First-principles data

When rhombohedral Sc3TiTa3N8 (R-3m, rhombohedral) is calculated with HSE06, the calculated band gap including spin-orbit coupling is 0.00 eV.

When hexagonal Hf4AlC2N (P6_3/mmc, hexagonal) is calculated with r²SCAN, the calculated band gap including spin-orbit coupling is 0.00 eV.

We ran r²SCAN on tetragonal VWRu (P4/nmm, tetragonal) and found that its calculated band gap including spin-orbit coupling is 0.00 eV.

When triclinic TeSeF (P-1, triclinic) is calculated with HSE06, the calculated band gap including spin-orbit coupling is 0.00 eV.